Computed values

Task: estimate the DFT-r2SCAN result for ordered In0.25Ga1.75O3 in No. 2 (600 K).
Answer: median MFP of heat-carrying phonons 44 nm, median velocity of the phonons responsible for heat conduction 3.4 km/s and median relaxation time τ of the heat carriers 9.4 ps

Q: What does DFT-r2SCAN give for ordered ZnSe0.25S0.75 in No. 215 (300 K)?
A: The median MFP of heat-carrying phonons is 320 nm, the median velocity of the phonons responsible for heat conduction is 2.8 km/s and the median relaxation time τ of the heat carriers is 86 ps.

Q: What does DFT-r2SCAN give for BaMg2(PO4)2 in No. 148 (300 K)?
A: The median MFP of heat-carrying phonons is 9.6 nm, the median velocity of the phonons responsible for heat conduction is 3.2 km/s and the median relaxation time τ of the heat carriers is 2.9 ps.

Task: estimate the DFT-r2SCAN result for shimazakiite-4O (dicalcium diborate) (300 K).
Answer: median MFP of heat-carrying phonons 23 nm, median velocity of the phonons responsible for heat conduction 3.3 km/s and median relaxation time τ of the heat carriers 6.1 ps

Task: estimate the r2SCAN+rVV10 result for Cd3TeSe2 in No. 43 (300 K).
Answer: median MFP of heat-carrying phonons 110 nm, median velocity of the phonons responsible for heat conduction 1.6 km/s and median relaxation time τ of the heat carriers 66 ps

Q: What does r2SCAN+rVV10 give for BaGa2GeSe6 in P1 (at 300 K)?
A: The median MFP of heat-carrying phonons is 14 nm, the median velocity of the phonons responsible for heat conduction is 1.8 km/s and the median relaxation time τ of the heat carriers is 7.3 ps.

Task: estimate the r2SCAN+U result for LiNi2P3O10 in No. 11 (600 K).
Answer: median MFP of heat-carrying phonons 18 nm, median velocity of the phonons responsible for heat conduction 3.8 km/s and median relaxation time τ of the heat carriers 4.0 ps

Task: estimate the r2SCAN+rVV10 result for BiAuO2 in No. 11 (300 K).
Answer: median MFP of heat-carrying phonons 43 nm, median velocity of the phonons responsible for heat conduction 1.7 km/s and median relaxation time τ of the heat carriers 22 ps

Q: What does r2SCAN+U give for CaMn2F6 in No. 136 (300 K)?
A: The median MFP of heat-carrying phonons is 7.5 nm, the median velocity of the phonons responsible for heat conduction is 2.7 km/s and the median relaxation time τ of the heat carriers is 2.6 ps.

Task: estimate the r2SCAN+U result for FeOsO4 in No. 109 (600 K).
Answer: median MFP of heat-carrying phonons 31 nm, median velocity of the phonons responsible for heat conduction 3.2 km/s and median relaxation time τ of the heat carriers 8.6 ps

Task: estimate the DFT-r2SCAN result for Zn3Sn2O7 in No. 36 (300 K).
Answer: median MFP of heat-carrying phonons 83 nm, median velocity of the phonons responsible for heat conduction 3.1 km/s and median relaxation time τ of the heat carriers 22 ps

Task: estimate the r2SCAN+rVV10 result for InS in P63/mmc (at 300 K).
Answer: median MFP of heat-carrying phonons 68 nm, median velocity of the phonons responsible for heat conduction 1.8 km/s and median relaxation time τ of the heat carriers 36 ps

Task: estimate the r2SCAN+rVV10 result for BaInP in No. 62 (600 K).
Answer: median MFP of heat-carrying phonons 25 nm, median velocity of the phonons responsible for heat conduction 2.1 km/s and median relaxation time τ of the heat carriers 11 ps

Task: estimate the DFT-r2SCAN result for Ni5Al3 in No. 65 (300 K).
Answer: median MFP of heat-carrying phonons 29 nm, median velocity of the phonons responsible for heat conduction 3.6 km/s and median relaxation time τ of the heat carriers 7.4 ps

Q: What does DFT-r2SCAN give for BaAs2O6 in P63/mcm (at 300 K)?
A: The median MFP of heat-carrying phonons is 31 nm, the median velocity of the phonons responsible for heat conduction is 3.1 km/s and the median relaxation time τ of the heat carriers is 13 ps.

Task: estimate the r2SCAN+U result for Co7O2(AsO6)(AsO4) in No. 74 (300 K).
Answer: median MFP of heat-carrying phonons 69 nm, median velocity of the phonons responsible for heat conduction 3.2 km/s and median relaxation time τ of the heat carriers 20 ps

Task: estimate the DFT-r2SCAN result for CuCoPtS4 in No. 74 (600 K).
Answer: median MFP of heat-carrying phonons 75 nm, median velocity of the phonons responsible for heat conduction 2.9 km/s and median relaxation time τ of the heat carriers 25 ps

Task: estimate the r2SCAN+rVV10 result for RhPS4 in P-1 (at 600 K).
Answer: median MFP of heat-carrying phonons 22 nm, median velocity of the phonons responsible for heat conduction 3.3 km/s and median relaxation time τ of the heat carriers 5.7 ps

Task: estimate the DFT-r2SCAN result for GdAB in No. 155 (600 K).
Answer: median MFP of heat-carrying phonons 8.8 nm, median velocity of the phonons responsible for heat conduction 3.3 km/s and median relaxation time τ of the heat carriers 2.5 ps

Q: What does DFT-r2SCAN give for PbTi3O7 in No. 11 (300 K)?
A: The median MFP of heat-carrying phonons is 5.8 nm, the median velocity of the phonons responsible for heat conduction is 2.3 km/s and the median relaxation time τ of the heat carriers is 3.5 ps.

Task: estimate the r2SCAN+rVV10 result for Ba2GeTe2Se2 in No. 11 (600 K).
Answer: median MFP of heat-carrying phonons 8.9 nm, median velocity of the phonons responsible for heat conduction 1.5 km/s and median relaxation time τ of the heat carriers 4.8 ps

Task: estimate the DFT-r2SCAN result for Sr2La2O5 in Cmce (at 300 K).
Answer: median MFP of heat-carrying phonons 10 nm, median velocity of the phonons responsible for heat conduction 2.6 km/s and median relaxation time τ of the heat carriers 3.6 ps

Q: What does DFT-r2SCAN give for pseudocubic Si3P4 in No. 215 (600 K)?
A: The median MFP of heat-carrying phonons is 51 nm, the median velocity of the phonons responsible for heat conduction is 3.7 km/s and the median relaxation time τ of the heat carriers is 12 ps.

Q: What does DFT-r2SCAN give for BaMg5Si3 in No. 63 (600 K)?
A: The median MFP of heat-carrying phonons is 4.4 nm, the median velocity of the phonons responsible for heat conduction is 2.6 km/s and the median relaxation time τ of the heat carriers is 2.6 ps.

Task: estimate the DFT-r2SCAN result for gadolinium(III) fluoride in No. 62 (300 K).
Answer: median MFP of heat-carrying phonons 19 nm, median velocity of the phonons responsible for heat conduction 2.7 km/s and median relaxation time τ of the heat carriers 6.6 ps

Task: estimate the DFT-r2SCAN result for ZnInAlO4 in No. 63 (600 K).
Answer: median MFP of heat-carrying phonons 49 nm, median velocity of the phonons responsible for heat conduction 3.5 km/s and median relaxation time τ of the heat carriers 12 ps

Task: estimate the DFT-r2SCAN result for lanthanum orthoborate in No. 62 (300 K).
Answer: median MFP of heat-carrying phonons 17 nm, median velocity of the phonons responsible for heat conduction 2.9 km/s and median relaxation time τ of the heat carriers 5.7 ps

Q: What does r2SCAN+rVV10 give for Sr2MgSb2 in No. 36 (300 K)?
A: The median MFP of heat-carrying phonons is 22 nm, the median velocity of the phonons responsible for heat conduction is 1.8 km/s and the median relaxation time τ of the heat carriers is 11 ps.

Task: estimate the DFT-r2SCAN result for FeRuP4 in No. 10 (300 K).
Answer: median MFP of heat-carrying phonons 60 nm, median velocity of the phonons responsible for heat conduction 4.2 km/s and median relaxation time τ of the heat carriers 15 ps

Task: estimate the r2SCAN+rVV10 result for AgCd2AlSe4 in I-42m (at 300 K).
Answer: median MFP of heat-carrying phonons 83 nm, median velocity of the phonons responsible for heat conduction 1.7 km/s and median relaxation time τ of the heat carriers 42 ps

Q: What does DFT-r2SCAN give for CuMnIn4S8 in No. 160 (600 K)?
A: The median MFP of heat-carrying phonons is 31 nm, the median velocity of the phonons responsible for heat conduction is 2.5 km/s and the median relaxation time τ of the heat carriers is 9.9 ps.

Task: estimate the r2SCAN+rVV10 result for Cs2CdTe2 in No. 72 (300 K).
Answer: median MFP of heat-carrying phonons 13 nm, median velocity of the phonons responsible for heat conduction 1.2 km/s and median relaxation time τ of the heat carriers 7.4 ps